Formula & Space group & Case & Method & Thermopower at 600 K for a doping level of 1e+18 cm⁻³ [uV/K] & Thermopower at 600 K for a doping level of 1e+19 cm⁻³ [uV/K] & Thermopower at 600 K for a doping level of 1e+20 cm⁻³ [uV/K] \\
\hline
Mg2ZnS3 & Cc & electrons & HSE06 + SOC & -406 & -216 & -73 \\
Mg4Te3S & Pmn21 & electrons & r²SCAN + SOC & -395 & -207 & -82 \\